r2SCAN run on Cr2FeIrN (Pmm2) finished: calculated energy band gap = 0.00 eV
r2SCAN run on GeS5Y5 (C2/m) finished: stiffness coefficient c11 = 136 GPa, stiffness coefficient c12 = 25.3 GPa, stiffness coefficient c13 = 41.8 GPa, stiffness coefficient c22 = 190 GPa, stiffness coefficient c23 = 26.3 GPa, stiffness coefficient c33 = 152 GPa
r²SCAN+rVV10 run on Rb3LaAc2S6 (C2/m) finished: Rb 4p electron count per atom (filled states) = 6.0, centroid of the occupied Rb 4p PDOS (E_VBM = 0) = -9.66 eV, La 5d electron count per atom (filled states) = 1.7, La 4f electron count per atom (filled states) = 0.2, centroid of the occupied La 4f PDOS (E_VBM = 0) = -0.43 eV, Ac 6d electron count per atom (filled states) = 1.8
r2SCAN run on Co2NbSb2Y (Pmn2_1) finished: K/μ = 1.69, compressional wave velocity = 5.30 km s⁻¹, transverse wave speed cT = 3.05 km s⁻¹, average sound velocity = 3.38 km s⁻¹, θ_Debye = 377 K, minimum lattice contribution to the thermal conductivity = 0.89 W m⁻¹ K⁻¹
r2SCAN run on Mo3Si4Y2 (P2_1/c) finished: orbital-resolved DOS at EF for Y 4d (eV⁻¹ per Y atom) = 0.21, orbital-resolved DOS at EF for Mo 4d (eV⁻¹ per Mo atom) = 0.68, orbital-resolved DOS at EF for Si 3p (eV⁻¹ per Si atom) = 0.073
r2SCAN run on Ac2H4S2Sr (I4/mmm) finished: rms vibrational amplitude of strontium along a single axis at T = 0 K = 0.043 angstrom, rms vibrational amplitude of actinium along a single axis at T = 0 K = 0.030 angstrom, rms vibrational amplitude of hydrogen along a single axis at T = 0 K = 0.148 angstrom, rms vibrational amplitude of sulfur along a single axis at T = 0 K = 0.052 angstrom
r2SCAN run on InLa12Ru6 (Im-3) finished: Vzz(La) = -13.9 ×10²¹ V/m², quadrupole asymmetry parameter for lanthanum = 0.50, magnitude of the La quadrupole coupling constant = 69.1 MHz, La NQR frequency ν_NQR (highest line) = 14.4 MHz, Vzz(Ru) = 7.08 ×10²¹ V/m², quadrupole asymmetry parameter for ruthenium = 0.75
r²SCAN+rVV10 run on O7STeTh (P2_1/c) finished: monolayer E_vac − E_VBM = 8.20 eV, electron affinity (EA) of a single layer = 3.80 eV, layer thickness d (between outermost atomic centres) = 8.23 angstrom, center-to-center distance between adjacent layers in the bulk = 7.02 angstrom, d_min (interlayer, atom to atom) = 2.97 angstrom
r2SCAN run on BaSrZn2F8 (I-4) finished: stiffness coefficient c16 = 11.1 GPa
HSE06 run on Na2SiP2 (Ibam) finished: calculated energy band gap = 1.60 eV
r²SCAN+rVV10 run on K3LuP2 (Ibam) finished: calculated energy band gap = 1.46 eV
MACE-MPA-0 (machine-learned potential) run on Au2Fe4Pt (Cmmm) (remark: without LO-TO splitting) finished: ω_max(Γ) = 232 cm^-1
r2SCAN run on AgBO2 (silver metaborate) (I-42d) finished: wavenumber of the highest-lying longitudinal polar phonon = 999 cm^-1
r²SCAN+rVV10 run on Sc3SeBr4Cl3 (P3m1) finished: energy separation between the two highest valence bands = 0.00 eV
r²SCAN+rVV10 run on Cu2GeSeTe2 (Cmc2_1) finished: magnitude of the Ge quadrupole coupling constant = 36.8 MHz, Ge NQR frequency ν_NQR (highest line) = 5.85 MHz, Vzz(Te) = 50.3 ×10²¹ V/m², quadrupole asymmetry parameter for tellurium = 0.03, Vzz(Se) = -26.3 ×10²¹ V/m², quadrupole asymmetry parameter for selenium = 0.72
MN15-L run on C3ClN (P2_1/m), at 4.5 GPa finished: calculated energy band gap = 3.62 eV
r2SCAN run on NbW3 (P4/mmm) finished: average volume per atom = 16.3 Å3/atom
r²SCAN+rVV10 run on Sc4Te9Y2 (P-3c1) finished: Vzz(Y) = -0.56 ×10²¹ V/m², quadrupole asymmetry parameter for yttrium = 0.00
r2SCAN run on AlNaO8Se2 (C2/m) finished: mean Na Bader volume = 9.0 Å^3, mean Al Bader volume = 3.2 Å^3, mean Se Bader volume = 8.1 Å^3, mean O Bader volume = 15.3 Å^3
r2SCAN run on NP2Ti6 (C2/m) finished: interband ε2 at 3 eV = 13, interband ε2 at 5 eV = 9.3
r²SCAN+rVV10 run on amorphous aluminum silicon oxynitride (Al0.69Si0.31O0.97N0.457) (remark: a learned potential made the glass) finished: high-frequency dielectric constant = 3.20, static permittivity εs = 8.90
r2SCAN run on Co2TaAl (Fm-3m) finished: B0 = 215 GPa
r²SCAN with HSE06's shift run on a-Ge–As–Sb–Te (20 at.% Ge, 26 at.% As, 24 at.% Sb and 30 at.% Te) (remark: a learned potential made the glass) finished: index of refraction at 1550 nm = 4.817
SevenNet-0 (machine-learned potential) run on B2GaP3 (P3m1) finished: B0 = 119 GPa
r2SCAN run on Co4Fe5Ge (C2/m) finished: theoretical density = 8.47 g/cc, energy above the convex hull of competing phases = 13 meV per atom, E_coh per atom = 4.78 eV/atom, electronic DOS g(EF) = 0.30 per eV per atom
Ziman's formula (on r²SCAN's electron-phonon coupling, with PBEsol's spin-orbit correction) run on Mg4Ta3Au5 (P4/mmm), spin-orbit: if heavy finished: phonon-limited TCR at room temperature (r2SCAN, including any SOC correction) = 0.345 % per K
AM05 run on Al2Ru (I4/mmm), -2% uniaxial strain along [110] finished: elastic strain energy = 5.486 meV per atom, uniaxial stress (tension positive) = -6.466 GPa
r2SCAN run on Ga3Pt3Y2 (Im-3m) finished: ΔHf = -0.96 eV/atom
PBEsol run on As2BeCsK2Rb (R3m) finished: longitudinal sound speed in the polycrystalline material = 2.802 km s⁻¹, transverse acoustic velocity vT in polycrystalline form = 1.371 km s⁻¹, Debye temperature from elastic wave velocities = 137.8 K
r2SCAN run on AgGa4La2Zn3 (P-4m2), neutral Zn vacancy defect (Vac(Zn)) (4-fold site), 30-atom cell finished: average nearest-neighbor outward relaxation at the defect site = -0.033 angstrom, largest displacement magnitude among host-lattice atoms = 0.087 angstrom
r2SCAN run on La2N6SrTa2 (I4/mmm), (103)-oriented surface, N termination above La and N finished: change in distance of the outermost N atoms from the slab midplane on relaxation = -0.44 angstrom
r2SCAN run on BaGa2Se4 (Cccm), +1.5% biaxial strain in the (010) plane finished: length of lattice vector a = 6.396 angstrom, unit-cell parameter b = 11.28 angstrom, lattice constant c = 11.63 angstrom, theoretical density = 4.691 g/cc, average nearest-neighbor distance = 2.563 angstrom, min. Ba–1NN distance = 3.413 angstrom; vs expt.: unstrained BaGa2Se4 (SrAl2Se4 type, Cccm): density 4.78 g/cm³ (directly measured density)